tetragonal Nb$_4$CoP (P4/mcc, no. 124) | r²SCAN | superconducting gap 0.41 meV | gap spread 27 % | London penetration depth 100 nm | coherence length 71 nm | Sommerfeld coefficient with phonon enhancement 16 mJ/(K² mol of formula units) | states of both spins at Fermi level 0.73 per eV per atom
tetragonal CuZn$_2$GaS$_4$ (I$\bar{4}$2m, no. 121), Mg-on-Cu substitution | HSE | transition level above valence band (+1/0) 2.60 eV | transition level below conduction band (+1/0) 0.03 eV
MgSc2SnN4 (I-42m) | PET-OMat-S+D3(BJ) (machine-learned potential) | lowest optical phonon at the zone centre (negative if imaginary) 182.0 cm⁻¹
CaLaON (P4/mmm) | HSE06 + spin-orbit coupling | undoped carriers of each sign (600 K) 5.9e+15 per cm³ | undoped carriers of each sign (900 K) 2.2e+17 per cm³
tetragonal YSc$_2$Ir$_3$ (P4/mmm, no. 123) | r²SCAN | plasma frequency 5.13 eV | rms Fermi velocity 8.08 ×10⁵ m/s | resistivity times mean free path 16.3 ×10⁻¹⁶ Ω m² | lowest plasma frequency 4.41 eV | highest plasma frequency 6.34 eV | resistivity times mean free path along best axis 9.82 ×10⁻¹⁶ Ω m²
4H-silicon carbide, Ge-on-Si substitution next to a S-on-C substitution | HSE | transition level above valence band (+2/+1) 2.58 eV | transition level below conduction band (+2/+1) 0.56 eV | transition level above valence band (+1/0) 2.76 eV | transition level below conduction band (+1/0) 0.38 eV
orthorhombic Pb$_3$ZrTi$_2$O$_9$ (Pmm2, no. 25), missing O atom, Wyckoff 1d, x = 0.5, y = 0.5, z = 0.11 | r²SCAN with HSE06 band edges | unpaired electrons (charge +2) 0.00 | unpaired electrons (charge +1) 1
orthorhombic Ca$_2$InBi$_5$ (Cmmm, no. 65) | r²SCAN+rVV10 | colour CIELAB (L*) 90 | colour CIELAB (a*) 0.00 | colour CIELAB (b*) 7 | colour CIELAB (C*) 7